{"formula": "YScS3", "sg": "Pnma", "xc": "r²SCAN+rVV10", "theoretical density [g cm⁻³]": 3.60, "decomposition energy ΔEd (compound minus competing phases) [meV/atom]": 74, "cohesive energy [eV/atom]": 5.81, "observed": "YScS3 (orthorhombic, Pna21): density 3.63 g/cm³ (single crystal, X-ray density)"}
{"formula": "Pt2O3F2", "sg": "C2/m", "xc": "r²SCAN", "theoretical density [g cm⁻³]": 9.76, "decomposition energy ΔEd (compound minus competing phases) [meV/atom]": 36, "cohesive energy [eV/atom]": 3.97}